Calculations on NiSe (P42/mmc) with HISS yield a unit cell volume (Z = 2) of 74.28 Å³.
Calculations on BeSrRb2H6 (Cmc21) with DFT (r2SCAN) yield a cell volume (40 atoms) of 732.8 Å³.
Calculations on Au2Hg (Cmcm) with DFT (r2SCAN) yield a cell volume (Z = 4) of 225.2 Å³.
With MACE-MPA-0 (machine-learned potential), we obtain for Ag4BN2Cl (P4/mmm) a unit cell volume (Z = 1) of 131.5 Å³.
With vdW-DF-cx, we obtain for VCo3Li2O8 (R-3m) a unit cell volume (hexagonal axes) of 386.0 Å³ and a number of atoms in the cell of 42.
Calculations on Cd3ZnZr8O2 (P1) with SevenNet-0 (machine-learned potential) (remark: doubtful: it relaxed to a cell whose proportions differ from the given one's by over 8%) yield a volume of the conventional unit cell of 275.4 Å³, a number of formula units Z of 1 and a volume per atom of 19.67 Å³.
With BLYP, we obtain for AlN (F-43m) a cell volume of 86.64 Å³ and a number of atoms in the cell of 8.
With SCAN, we obtain for B1 LiCl a volume of the conventional unit cell (8 atoms) of 133.3 Å³ and a volume per atom of 16.67 Å³.